DFT results

formula & symmetry & method & result \\
\hline
V14WAl & Cmmm & r²SCAN & unit cell volume 437.8 Å³; number of formula units Z 2; volume per atom 13.68 Å³ \\
Cd$_2$Zn$_3$S$_2$Se$_3$ & Imm2, No. 44 & AM05 & unit cell volume 469.5 Å³; number of atoms in the cell 20 \\
Sc$_3$AlO (scandium aluminum oxide) & Pm$\bar{3}$m, No. 221 & r2SCAN+rVV10 & volume of the conventional unit cell (5 atoms) 82.95 Å³; volume per atom 16.59 Å³ \\
LiTa$_3$O$_8$ (lithium tantalum oxide) & C2/c, No. 15 & r²SCAN & unit cell volume (Z = 4) 550.1 Å³ \\
Zn$_2$AlGa$_3$O$_8$ (zinc aluminum gallium oxide) & R$\bar{3}$m, No. 166 & r2SCAN+D4 & cell volume (hexagonal axes, 42 atoms) 420.3 Å³ \\
Ge$_3$MoTe$_3$O$_2$F$_{16}$ & P1, No. 1 & r2SCAN+rVV10 & unit cell volume 773.5 Å³; number of formula units Z 2; volume per atom 15.47 Å³ \\
Mg$_2$SCl$_2$ & P$\bar{3}$m1, No. 164 & r2SCAN+D3(BJ) & unit cell volume (5 atoms) 99.95 Å³ \\
Cs$_2$ZnI$_3$Cl & Immm, No. 71 & r2SCAN+D4 & volume of the conventional unit cell (Z = 2) 564.4 Å³ \\
Co6SiGe & Fm-3m & r²SCAN & volume of the unit cell 360.5 Å³; number of atoms in the cell 32 \\
MnVO3(AsO4) & P1 & r²SCAN & unit cell volume 119.4 Å³; number of formula units Z 1 \\
Zn$_2$Au$_4$LaMg & R$\bar{3}$m & r²SCAN & conventional cell volume (hexagonal axes, 24 atoms) 468.9 Å³ \\
InPd$_2$Pr & P6$_3$/mmc & r²SCAN & unit-cell volume 172.6 Å³; number of atoms in the cell 8 \\
intermetallic AgAu$_2$Al & Cm, No. 8 & r²SCAN & volume of the unit cell 133.7 Å³; number of atoms in the cell 8 \\
BaSnI & P-3m1 & vdW-DF-cx & unit cell volume 248.8 Å³; number of formula units Z 2 \\
W$_3$Ge$_4$ (tungsten germanide) & I4/mmm, No. 139 & GGA-PBEsol & conventional cell volume 209.4 Å³; number of atoms in the cell 14; volume per atom 14.96 Å³ \\
Sc$_2$GaAl$_2$N$_5$ (scandium gallium aluminum nitride) & Imm2, No. 44 & LDA & conventional cell volume 235.4 Å³; number of formula units Z 2 \\
AcPt2Si2 & C2/m & r²SCAN & unit cell volume 772.4 Å³; number of formula units Z 8 \\
ZrSiN2F2 & Fdd2 & SevenNet-l3i5 (machine-learned potential) & cell volume V 592.6 Å³; number of atoms in the cell 48 \\
FePdPtTiO$_6$ & Cccm, No. 66 & r2SCAN+U & cell volume (Z = 4) 446.4 Å³ \\
In$_{14}$BiSb (indium bismuth antimonide) & Amm2, No. 38 & r²SCAN & unit cell volume (32 atoms) 883.5 Å³ \\
Cd$_2$AuGaTe$_4$ (cadmium gold gallium telluride) & I$\bar{4}$2m, No. 121 & HSE06+D3 & volume of the unit cell (Z = 2) 495.0 Å³ \\
CdMnIrO$_6$ (cadmium manganese iridium oxide) & P$\bar{3}$1c, No. 163 & r²SCAN & volume of the unit cell 210.1 Å³; number of formula units Z 2 \\
RuNiGeSi & Pmn2$_1$, No. 31 & SevenNet-l3i5 (machine-learned potential) & unit cell volume (Z = 2) 110.0 Å³ \\
melilite-type Sr$_2$CdGe$_2$OS$_6$ & - & BLYP & volume of the conventional unit cell 630.2 Å³; number of formula units Z 2 \\
Cs$_2$LiGdI$_6$ (cesium lithium gadolinium iodide) & R$\bar{3}$m, No. 166 & GGA-PBE & unit cell volume (hexagonal axes, 60 atoms) 2727 Å³ \\
intermetallic Li$_6$CdIn$_5$ & P3m1, No. 156 & GGA-PBEsol & cell volume (Z = 1) 226.9 Å³ \\
Pd$_3$NiGe$_2$Si$_2$ & Pm, No. 6 & GGA-PBE & unit cell volume (8 atoms) 121.3 Å³ \\
Cd2SnS3 & P-3m1 & r2SCANh & unit cell volume (6 atoms) 129.8 Å³; volume per atom 21.64 Å³ \\
SmCo12B6 & R-3m & GGA-PBE & cell volume V (hexagonal axes) 567.7 Å³; number of formula units Z 3 \\
Co$_2$Si (cobalt silicide) & P$\bar{6}$2m, No. 189 & MACE-MPA-0 (machine-learned potential) & unit-cell volume 96.02 Å³; number of atoms in the cell 9 \\
NaTbSi$_2$O$_6$ & P2$_1$/c, No. 14 & r²SCAN & volume of the unit cell (Z = 4) 534.8 Å³; volume per atom 13.37 Å³ \\
MgCd2Se3 & I-4m2 & LDA & cell volume 323.2 Å³; number of formula units Z 2 \\